[DFT-r2SCAN] Y2NiGe3 in #191, biaxially strained by -3% in the (11-20) plane: D(E) averaged from about 0.4 eV below to about 0.4 eV above EF = 0.351 states/eV per atom, strain energy = 23.84 meV per atom, average of the two in-plane principal stresses (tension taken as positive) = -6.686 GPa
[DFT-HSE06] Pt2BiSb in #187, neutral Pt self-interstitial (Pt_i), 32-atom simulation cell: D(E) averaged from about 0.4 eV below to about 0.4 eV above EF = 0.430 states/eV per atom
[SOGGA] TaNb3Fe8 in R3m, Co substituting for Fe (site 2 of 4), 1 in 32: D(E) averaged from about 0.4 eV below to about 0.4 eV above EF = 1.342 states/eV per atom, spin polarization near EF = -9.42 %, net spin magnetization integrated over the cell = 42.02 μ_B, maximum atom-resolved spin moment = 1.602 μ_B
[WC] Pt2NiCu9 in #65, (001) biaxial strain, ε∥ = +4.5%, ε⊥ = 0: D(E) averaged from about 0.4 eV below to about 0.4 eV above EF = 0.643 states/eV per atom
[BLYP] SnTe2 in #205, biaxially strained by -3% in the (111) plane (remark: doubtful): D(E) averaged from about 0.4 eV below to about 0.4 eV above EF = 0.468 states/eV per atom
[MS-B86bl] HfZr2TaTe8 in #12: D(E) averaged from about 0.4 eV below to about 0.4 eV above EF = 0.418 states/eV per atom
[DFT (LDA)] ordered Cd0.5Hg0.5Se in #129, superlattice period 2 + 2: D(E) averaged from about 0.4 eV below to about 0.4 eV above EF = 0.461 states/eV per atom
[DFT-PBEsol] Pd5Ni2 in #139: D(E) averaged from about 0.4 eV below to about 0.4 eV above EF = 1.616 states/eV per atom, spin polarization near EF = -28.19 %, maximum atom-resolved spin moment = 0.793 μ_B
[DFT-HSE06] Pt5NiAs in #123: D(E) averaged from about 0.4 eV below to about 0.4 eV above EF = 0.361 states/eV per atom, maximum atom-resolved spin moment = 1.663 μ_B
[DFT-HSE06] Ir6Zn3Al2Ga in #71, [001]–[010] shear strain: +2.4%: D(E) averaged from about 0.4 eV below to about 0.4 eV above EF = 0.194 states/eV per atom, strain energy = 3.350 meV per atom, shearing stress (τ) = 3.291 GPa
[DFT-r2SCAN] YPdZnGe2 in #119, Sb on the Ge site (Sb_Ge), 1 of 10 replaced: D(E) averaged from about 0.4 eV below to about 0.4 eV above EF = 0.211 states/eV per atom
[DFT-r2SCAN] MoCoGa in I4mm, neutral Mo-on-Ga antisite, 27-atom cell: D(E) averaged from about 0.4 eV below to about 0.4 eV above EF = 0.581 states/eV per atom, spin polarization near EF = 5.61 %, maximum atom-resolved spin moment = 1.176 μ_B
[DFT-HSE06] Cr3PtAu4 in P2/m, +2.4% uniaxial strain along [100]: D(E) averaged from about 0.4 eV below to about 0.4 eV above EF = 0.308 states/eV per atom, maximum atom-resolved spin moment = 3.939 μ_B
[MS1] Mg2VRh5B2 in #127: D(E) averaged from about 0.4 eV below to about 0.4 eV above EF = 0.308 states/eV per atom, spin polarization near EF = 32.99 %, maximum atom-resolved spin moment = 0.638 μ_B
[DFT-HSE06] Au2Cu3InSn6 in #164: D(E) averaged from about 0.4 eV below to about 0.4 eV above EF = 0.345 states/eV per atom
[DFT-r2SCAN] B33 HfPt in #63, neutral vacancy on the Hf sublattice (V_Hf), 24-atom simulation cell: D(E) averaged from about 0.4 eV below to about 0.4 eV above EF = 0.534 states/eV per atom
[DFT-r2SCAN] Mn5Al8 in #160, Ni on the Mn site (Ni_Mn) (next to 8 Al and 4 Mn), 1 of 10 replaced: D(E) averaged from about 0.4 eV below to about 0.4 eV above EF = 0.459 states/eV per atom, spin polarization near EF = -23.31 %, net spin magnetization integrated over the cell = 25.88 μ_B, maximum atom-resolved spin moment = 3.406 μ_B
[DFT (LDA)] Nb3V2Fe in #10: D(E) averaged from about 0.4 eV below to about 0.4 eV above EF = 1.090 states/eV per atom
[vdW-DF-cx] Y6BiO12 in R-3: D(E) averaged from about 0.4 eV below to about 0.4 eV above EF = 0.591 states/eV per atom
[DFT (LDA)] Hf6GeAs2 in #157, Nb on the Hf site (Nb_Hf) (12-fold site), 1 of 18 replaced: D(E) averaged from about 0.4 eV below to about 0.4 eV above EF = 0.558 states/eV per atom
[vdW-DF-cx] Ru7CuAl6 in #123, Ge on the Al site (Ge_Al) (site 2 of 3), 16.7% Ge-doped: D(E) averaged from about 0.4 eV below to about 0.4 eV above EF = 0.833 states/eV per atom
[BLYP] Ir3RhAl6 in #156, neutral vacancy on the Al sublattice (V_Al) (site 1 of 6), 30-atom simulation cell: D(E) averaged from about 0.4 eV below to about 0.4 eV above EF = 0.438 states/eV per atom
[mBEEF] Ca3InNSb2 in #71, Te on the Sb site (Te_Sb), 1 of 10 replaced: D(E) averaged from about 0.4 eV below to about 0.4 eV above EF = 0.110 states/eV per atom
[rVV10] γ′-TaCo3: D(E) averaged from about 0.4 eV below to about 0.4 eV above EF = 1.103 states/eV per atom
[DFT-PBEsol] Lu5TiZn6 in Immm, on the lattice of Y5TiZn6: D(E) averaged from about 0.4 eV below to about 0.4 eV above EF = 0.801 states/eV per atom, spin polarization near EF = 1.84 %, Hill shear modulus = 34.46 GPa, Young's modulus (Voigt–Reuss–Hill average) = 86.76 GPa, maximum atom-resolved spin moment = 0.673 μ_B, ν_VRH = 0.259
[DFT-HSE06] RbWCl6 in #166, Mn on the W site (Mn_W), 1 of 4 replaced (remark: doubtful: the cells may be in different spin or electronic states, so their differences needn't come from the stated change): D(E) averaged from about 0.4 eV below to about 0.4 eV above EF = 0.116 states/eV per atom
[r²SCAN+rVV10] Y2Ir3Zn in #166, Rh on the Ir site (Rh_Ir), 1 of 12 replaced: D(E) averaged from about 0.4 eV below to about 0.4 eV above EF = 0.652 states/eV per atom
[rev-vdW-DF2] SrMo2Si2C in #123: D(E) averaged from about 0.4 eV below to about 0.4 eV above EF = 0.478 states/eV per atom
[GFN1-xTB (tight binding)] Mo3Se3I in #148, neutral antisite Se on the I sublattice (Se_I), 28-atom simulation cell: D(E) averaged from about 0.4 eV below to about 0.4 eV above EF = 1.123 states/eV per atom
[DFT (LDA)] TiRuAl5 in #123, Hf on the Ti site (Hf_Ti), 1 of 4 replaced: D(E) averaged from about 0.4 eV below to about 0.4 eV above EF = 0.425 states/eV per atom
[DFT-HSE06] LaTiSb2 in P4/nmm, neutral Ti-on-La antisite, 32-atom cell: D(E) averaged from about 0.4 eV below to about 0.4 eV above EF = 0.527 states/eV per atom